First-principles data

At the PBEsol level, cubic Cu2O4Zn (Fd-3m, No. 227) (remark: doubtful: the run may have ended in a false, metastable or unconverged electronic or spin state) shows a density of states within about 0.4 eV of the Fermi energy of 0.988 states/eV per atom and a largest local spin magnetic moment μ_spin of 0.000 Bohr magnetons.
According to r²SCAN, tetragonal AlMn (P4/mmm, No. 123) (+2.4% (001) biaxial strain) (remark: not the ground state) has a density of states within about 0.4 eV of the Fermi energy of 1.184 states/eV per atom and a largest local spin magnetic moment μ_spin of 2.795 Bohr magnetons. Measurements on unstrained AlMn (τ, P4/mmm) find an ordered moment of 1.94 μB (for Mn).
According to LDA, trigonal Nb2Pt2S10V (P-3m1, No. 164) has a density of states within about 0.4 eV of the Fermi energy of 0.421 states/eV per atom, a near-EF spin polarization of 22.93 % and a largest local spin magnetic moment μ_spin of 1.122 Bohr magnetons.
According to WC, MgYAl4 (P-3m1) has a density of states within about 0.4 eV of the Fermi energy of 0.464 states/eV per atom.